Na₂AgU₂Se₆ [C2/m] | r2SCAN+rVV10 | net moment per formula unit 0.00 μB
In₂NbO₅ [Pc] | r²SCAN | net magnetic moment 0.00 μB/formula unit
CrSiO4(TeO3) [R-3m] | r2SCAN+rVV10 | net magnetic moment per f.u. 0.00 Bohr magnetons
SmCdGa [P-62m] | r²SCAN (remark: 4f moments left out) | net magnetic moment 0.00 μB/formula unit
La3AlO6 [Cmc21] | HSE06 | total magnetic moment 0.00 μB per formula unit
Ca₂Au₄CdSn [Amm2] | r²SCAN | magnetic moment per formula unit 0.00 μB
defect chalcopyrite mercury gallium sulfide [I-4] | r²SCAN | total magnetic moment per formula unit 0.00 μB
YRh6P4 [P-6] | r²SCAN | net moment 0.00 μB/formula unit
Cs₂TiSe₄ [C2/m] | r2SCAN+rVV10 | total spin moment 0.00 μB/formula unit
WV3Se2Te6 [P3m1] | rev-vdW-DF2 (remark: another spin order may be lower) | total magnetic moment 2.44 μB per formula unit
SbSCl (antimony sulfochloride) [Pm] | r2SCAN+D4 | magnetic moment per formula unit 0.00 μB
Sc₂Cu₅Al₅ [Pmmm] | r²SCAN | total magnetic moment 0.00 μB per formula unit